{"compound": "NbAu", "space_group": "Cmme", "method": "PET-OMAD-S (machine-learned potential)", "unit cell volume [Å³]": 137.3, "number of formula units Z": 4}
{"compound": "Sb2Te3", "space_group": "C2/m", "method": "optB86b-vdW", "unit cell volume [Å³]": 647.0, "number of formula units Z": 4}
{"compound": "BP (boron phosphide)", "space_group": "P6_3/mmc", "method": "r2SCAN+rVV10", "unit cell volume [Å³]": 70.32, "number of atoms in the cell": 4}
{"compound": "Na2ScAsSe2S2", "space_group": "P2/m", "method": "DFT (PBEsol)", "unit cell volume (Z = 1) [Å³]": 169.7}
{"compound": "Sr2In2PAs", "space_group": "P-6m2", "method": "PET-OMat-S (machine-learned potential)", "unit cell volume (6 atoms) [Å³]": 176.4}
{"compound": "Ag3Bi", "space_group": "Pm-3m", "method": "BLYP", "unit cell volume (4 atoms) [Å³]": 90.36, "volume per atom [Å³]": 22.59}
{"compound": "Si2S3O", "space_group": "C2", "method": "DFT (PBEsol)", "unit cell volume (Z = 2) [Å³]": 241.7, "volume per atom [Å³]": 20.14}
{"compound": "BaMgZnGa2", "space_group": "F222", "method": "HSE06 hybrid DFT", "unit cell volume (20 atoms) [Å³]": 483.6}
{"compound": "Sc4Pt3Zn", "space_group": "P4/mmm", "method": "PET-OMat-S (machine-learned potential)", "unit cell volume (Z = 1) [Å³]": 145.6}
{"compound": "YSc2Ag3S6", "space_group": "P31m", "method": "DFT (PBEsol)", "unit cell volume (12 atoms) [Å³]": 248.7}
{"compound": "KV3O6(SeO3)2", "space_group": "Cm", "method": "r2SCAN meta-GGA", "unit cell volume (36 atoms) [Å³]": 567.4}
{"compound": "Ta2Ru2PtCo3", "space_group": "C2/m", "method": "MACE-MPA-0 (machine-learned potential)", "unit cell volume (16 atoms) [Å³]": 221.5}
{"compound": "MnAl2Te4", "space_group": "I-42m", "method": "r2SCAN+rVV10", "unit cell volume (14 atoms) [Å³]": 437.4, "volume per atom [Å³]": 31.24}
{"compound": "Ag3Cu3Bi2", "space_group": "Pmm2", "method": "DFT (PBE)", "unit cell volume [Å³]": 153.5, "number of atoms in the cell": 8}
{"compound": "AgNiO2", "space_group": "C2/m", "method": "HSE06 hybrid DFT", "unit cell volume (8 atoms) [Å³]": 85.14}
{"compound": "Sr2GeSe4", "space_group": "Ama2", "method": "PET-OMAD-S (machine-learned potential)", "unit cell volume [Å³]": 788.1, "number of atoms in the cell": 28}